Calculated properties

crystal; symmetry; theory; result
BSeF; #12; r2SCAN+rVV10; cell volume (12 atoms) 195.2 Å³
CaZnIn; P-62m; MACE-MPA-0 (machine-learned potential); "unit-cell volume (9 atoms) 219.7 Å³; volume per atom 24.41 Å³"
BaZn3Si; #107; MS0; "volume of the conventional unit cell 209.6 Å³; number of atoms in the cell 10; volume per atom 20.96 Å³"
InGa2PAs2; #156; PBEsol; conventional cell volume (6 atoms) 141.3 Å³
CaHgI2; R-3m; r2SCAN; cell volume V (hexagonal axes, 12 atoms) 520.8 Å³
zinc-blende SnC; #216; optB88-vdW; "conventional cell volume 133.5 Å³; number of atoms in the cell 8; volume per atom 16.69 Å³"
C14H14N2O4S; P-1; r2SCAN+rVV10; "conventional cell volume (70 atoms) 669.2 Å³; volume per atom 9.560 Å³"
BiSeCl; #62; r2SCAN+rVV10; unit cell volume (Z = 4) 327.1 Å³